Computed values

1. ScTe$_4$ (P4/mcc): r²SCAN+rVV10 total magnetic moment 0.00 μB/formula unit
2. SrScHO$_2$ (P4/mbm): r2SCAN magnetic moment 0.00 μB per formula unit
3. CdHfTeO$_6$ (P321): r²SCANh total spin moment 0.00 μB per formula unit
4. NaCoBr$_3$ (Ama2): r²SCAN+U+rVV10 total magnetic moment 0.00 μB/formula unit
5. iron diantimonide (FeSb$_2$) (Pnnm): PBEsol (remark: other calculations of this phase find no net moment) total spin moment 1.05 μB/formula unit
6. FeCoGeAs (P2$_1$/c): r2SCAN magnetic moment 0.00 μB/formula unit
7. VRu2Si (Fm-3m): PBEsol (remark: not the ground state) magnetic moment per formula unit 0.85 μB
8. Sc4Zr2Cr2ON (I4/mmm): HSE06 (remark: another spin order may be lower) net moment per formula unit 7.80 μB
9. Cu7GaCr6O14 (R-3): r²SCAN+U (remark: the magnetic order is undecided) magnetic moment 0.00 μB/formula unit
10. Cu$_4$AuZn (C2/m): r2SCAN total spin moment 0.00 μB per formula unit
11. LiBaN (Pnma): r2SCAN magnetic moment 0.00 μB per formula unit
12. BaSr2Ni6O12 (P-6): PBE+U (remark: another spin order may be lower) magnetic moment 6.01 μB/formula unit
13. LiTa11Si24 (C2): r2SCAN total spin moment 0.00 μB per formula unit
14. NbMnAs (P$\bar{6}$2m): r2SCAN (remark: not the ground state) magnetic moment 3.46 μB per formula unit
15. NaAgSc$_2$O$_4$ (P6$_3$/mmc): r2SCAN total magnetic moment 0.00 μB/formula unit
16. orthorhombic perovskite PbRuO$_3$ (Pnma): r2SCAN net moment per formula unit 2.0 μB
17. Ag$_8$Ga$_8$Te$_7$SeS$_8$ (P1): HSEsol total spin moment 0.00 μB per formula unit
18. La$_4$Ge$_2$Sb (I$\bar{4}$2d): r2SCAN (remark: the magnetic order is undecided) magnetic moment 0.6 μB per formula unit
19. VBrCl (Cm): LDA total magnetic moment 0.00 μB/formula unit
20. KMn$_3$O$_4$ (I$\bar{4}$): r²SCAN+U net moment per formula unit 4.0 μB
21. DyYO$_2$Te (P2$_1$/c): r2SCAN (remark: 4f moments left out) net magnetic moment 0.00 μB/formula unit
22. Fr$_2$MgSnTe$_4$ (C2/c): r²SCAN+rVV10 magnetic moment 0.00 μB per formula unit
23. Ni$_2$PtO$_4$ (Cmmm): PBE+U total magnetic moment per formula unit 0.00 μ_B
24. TiMoGa2Ge2 (P-1): r2SCAN magnetic moment 0.00 μB per formula unit